Task: estimate the r²SCAN+rVV10 result for tetragonal Ba3Sb2 (I-42d).
Answer: net moment per formula unit 0.00 μB